Simulation summary

Ga₂RhMn [P4/mmm, no. 123] was studied in DFT-r2SCAN, where its compression modulus equals 123 GPa.
Within r2SCAN+rVV10 with HSE06 band edges, P-4m2 HgCdTe2(100) [zincblende (110)] on P-43m Cu3TaTe4(110) is found to have a valence band offset of the film with respect to the substrate of -0.06 eV and a conduction band offset of the film with respect to the substrate of -1.26 eV.
Within r2SCAN+U+rVV10, MnCa₃I₈ [R3̄m, no. 166] is found to have an avg. spin mag. moment per Mn (own + induced) of 5 Bohr magnetons.
Within DFT-r2SCAN, Pt₃Rh₃Fe₂ [Pmmm, no. 47] is found to have a density of states at the Fermi energy of 0.57 per eV per atom.
Within r2SCAN+U, NpSrTl₂F₈ [Pmmm, no. 47] is found to have an average volume per atom of 17.9 Å³ per atom.
Mg₅Al(OH)₁₃·4H₂O [P1, no. 1] was studied in r2SCAN+rVV10 shifted to the HSE06 gap, where its RI (long-wavelength limit) equals 1.49, its electronic contribution to the dielectric constant equals 2.23, its refractive index at 589 nm equals 1.50, its optical birefringence (λ → ∞) equals 0.032, its refractive-index anisotropy at 589 nm equals 0.032 and its constringence equals 73.
Within DFT-PBEsol, BaRbAs [P6̄2m, no. 189] (using the KBaAs cell parameters) is found to have an isotropic shear modulus μ (Hill approximation) of 11.36 GPa, a Hill-averaged Young's modulus of 30.49 GPa, an elastic stiffness coefficient c11 of 46.87 GPa, an elastic stiffness coefficient c12 of 29.38 GPa and an elastic stiffness coefficient c13 of 20.91 GPa.
Within a search for surface states (r2SCAN), GaAcO₃ [Pm3̄m, no. 221] (remark: may differ on a face or cut of like energy) is found to have a theoretical in-gap extent of unoccupied surface states below the bulk CBM of 0.74 eV, a theoretical energy by which filled surface states extend into the bandgap of 0.37 eV and a theoretical total extent of surface states into the band gap of 1.11 eV.